Computed values

According to PBEsol, GeSn [Pmma] has a cell volume V (4 atoms) of 114.1 Å³. At the rVV10 level, HNbSe2 [R3m] shows a cell volume V (hexagonal axes, Z = 3) of 209.1 Å³ and a volume per atom of 17.43 Å³. According to r²SCAN, Ga2HfSc [Amm2] has a cell volume V of 152.7 Å³ and a number of atoms in the cell of 8. According to r²SCAN, HLaS [P63/mmc] has a cell volume V of 108.9 Å³ and a number of atoms in the cell of 6. According to PET-MAD-S 1.6 (machine-learned potential), L10 AgAu [P4/mmm] has a cell volume V of 35.22 Å³ and a number of atoms in the cell of 2. According to MEAM (force field), fcc elemental magnesium has a cell volume V of 92.79 Å³, a number of atoms in the cell of 4 and a volume per atom of 23.20 Å³. According to LDA, α-B [R-3m] has a cell volume V (hexagonal axes, 36 atoms) of 251.1 Å³. At the SevenNet-0 (machine-learned potential) level, Cs3RhF6 [C2/m] shows a cell volume V (20 atoms) of 445.2 Å³. According to PBEsol, CdMn3O4 [Pmmm] (remark: not the ground state) has a cell volume V of 90.86 Å³ and a number of formula units Z of 1. At the SevenNet-l3i5 (machine-learned potential) level, Mo2P4TaW [P-6m2] shows a cell volume V (8 atoms) of 145.7 Å³. At the Tersoff (force field) level, GeSi [P-3m1] shows a cell volume V of 85.08 Å³, a number of formula units Z of 2 and a volume per atom of 21.27 Å³. According to HSE06, RuPSe [P21/c] has a cell volume V (Z = 4) of 192.3 Å³ and a volume per atom of 16.03 Å³. According to vdW-DF-C09, CdTi [P4/nmm] has a cell volume V of 72.60 Å³ and a number of formula units Z of 2. According to r²SCAN, CsPbTl [Cm] has a cell volume V of 537.5 Å³ and a number of formula units Z of 4. At the r²SCAN+rVV10 level, manganese dichloride (MnCl2) [P-3m1] shows a cell volume V (3 atoms) of 67.32 Å³ and a volume per atom of 22.44 Å³. At the PBEsol level, PdRh2Sb [I4/mmm] shows a cell volume V of 121.3 Å³ and a number of formula units Z of 2. According to r²SCAN+U, CoCrMg14O16 [P4/mmm] has a cell volume V (32 atoms) of 299.5 Å³ and a volume per atom of 9.360 Å³. According to AM05, SeSnZn [P3m1] has a cell volume V of 65.31 Å³, a number of formula units Z of 1 and a volume per atom of 21.77 Å³. According to r²SCAN, BeFe6Si [P-6m2] has a cell volume V (Z = 1) of 88.88 Å³. At the PBE level, Mg5Pb [R32] shows a cell volume V (hexagonal axes, Z = 3) of 432.3 Å³. At the TM level, Al5CuIrTa [P3m1] shows a cell volume V of 122.7 Å³ and a number of atoms in the cell of 8. At the PBE level, bismuth(III) fluoride (BiF3) [R-3] shows a cell volume V (hexagonal axes) of 1082 Å³, a number of atoms in the cell of 24 and a volume per atom of 45.09 Å³. At the r²SCAN level, YThS2 [R-3m] shows a cell volume V (hexagonal axes) of 267.1 Å³ and a number of atoms in the cell of 12. At the PBEsol level, Hg3MgTe5Zn [R3m] shows a cell volume V (hexagonal axes) of 988.4 Å³, a number of atoms in the cell of 30 and a volume per atom of 32.95 Å³.